Computed values

HSE06 + SOC run on Al6C3N2 in No. 166 finished: effective density of states at the valence band edge at 300 K = 1.9e+20 cm^-3
r²SCAN+U run on Mo2Mg4O9 in No. 15 finished: first-neighbor distance r(Mo–O) = 1.82 Å, first-neighbor distance r(Mg–O) = 2.01 Å
DFT-r2SCAN run on Ni3Sb in No. 139 finished: density of electronic states g(E) within roughly 0.4 eV on either side of the Fermi level = 0.750 states/eV per atom
DFT-HSE06 run on alpha-GaPO4 in No. 152, O-site N (N_O), 6c site (0.13, 0.73, 0.8) finished: charge-state transition level (1+/0) referenced to the VBM = 1.37 eV, charge-state transition level (1+/0) under the CBM = 5.31 eV, charge-state transition level (0/1-) referenced to the VBM = 3.30 eV, charge-state transition level (0/1-) under the CBM = 3.38 eV